## Se3TeTiV in Cm
r2SCAN+D3(BJ) results
conventional cell volume: 271.3 Å³
number of atoms in the cell: 12

## CaP2Pt in Cmcm
r2SCAN+rVV10 results
conventional cell volume (16 atoms): 302.1 Å³